Simulation summary

Compound & Space group & Theory & Remark & Optical absorption edge taken at α = 1 μm⁻¹ [eV] \\
\hline
titanium(III) oxide & Ibca, no. 73 & r2SCAN+U with independent particles and r2SCAN+U's gap, where absorption reaches 1 per μm & 0.37 eV above the gap & 1.02 \\
YCu2O4 & C2/c & r2SCAN+U with independent particles and r2SCAN+U's gap, where absorption reaches 1 per μm & by direct transitions alone, 0.07 eV above the indirect gap & 0.85 \\